1. Hg2STe in P3m1: PBE+D3(BJ) unit cell volume (4 atoms) 122.6 Å³
2. Ca3NF3 in P21/m: DFT (r2SCAN) unit cell volume 211.9 Å³, number of atoms in the cell 14, volume per atom 15.13 Å³
3. Ti2GeO6 in Ibam: hybrid DFT (HSE06) unit cell volume (36 atoms) 709.6 Å³
4. GaTiH6 in R-3m: DFT (LDA) unit cell volume (hexagonal axes, Z = 3) 147.4 Å³